First-principles data

Pt8Ta in I4/mmm by DFT (r2SCAN) → modulus of rigidity 89.1 GPa, E-modulus 241 GPa, Poisson's ratio σ 0.35, ρ 20.8 g/cc, K 274 GPa, AU 0.35
ZnIr2Mo in P4/mmm by DFT (r2SCAN) → modulus of rigidity 137 GPa, E-modulus 350 GPa, Poisson's ratio σ 0.28, ρ 15.9 g/cc, K 264 GPa, AU 0.54
Ba2ErRuO6 in Fm-3m by DFT (r2SCAN) → modulus of rigidity 89.6 GPa, E-modulus 225 GPa, Poisson's ratio σ 0.26, ρ 7.39 g/cc, K 154 GPa, AU 0.27
orthorhombic YLaO3 in Pnma by r²SCAN+rVV10 → modulus of rigidity 66 GPa, E-modulus 173 GPa
CuYLa2S5 in Pnma by DFT (r2SCAN) → modulus of rigidity 38.5 GPa, E-modulus 99.8 GPa, Poisson's ratio σ 0.30, ρ 4.89 g/cc, K 80.7 GPa, AU 0.17
ordered MgTe0.75S0.25 in Pmm2 by DFT (r2SCAN) → modulus of rigidity 15 GPa, E-modulus 41 GPa
InMgScCa in F-43m by DFT (r2SCAN) → modulus of rigidity 29.9 GPa, E-modulus 74.1 GPa, Poisson's ratio σ 0.24, ρ 3.68 g/cc, K 47.2 GPa, AU 2.2
Mg6RhPt5 in Cmmm by DFT (r2SCAN) → modulus of rigidity 44.6 GPa, E-modulus 120 GPa, Poisson's ratio σ 0.35, ρ 11.1 g/cc, K 128 GPa, AU 8.5
Au2Ag3Mg2 in C2/m by DFT (r2SCAN) → modulus of rigidity 31.2 GPa, E-modulus 84.5 GPa, Poisson's ratio σ 0.35, ρ 10.4 g/cc, K 96.9 GPa, AU 2.2
V2YLaO8 in I-4m2 by DFT (r2SCAN) → modulus of rigidity 42.5 GPa, E-modulus 115 GPa, Poisson's ratio σ 0.35, ρ 4.44 g/cc, K 122 GPa, AU 4.1
Zr2FeS4 in Cm by DFT (r2SCAN) → modulus of rigidity 35.4 GPa, E-modulus 90.7 GPa, Poisson's ratio σ 0.28, ρ 4.36 g/cc, K 68.8 GPa, AU 1.5
InAg2PdMg4 in R-3m by DFT (r2SCAN) → modulus of rigidity 27.6 GPa, E-modulus 73.0 GPa, Poisson's ratio σ 0.32, ρ 6.03 g/cc, K 69.0 GPa, AU 4.1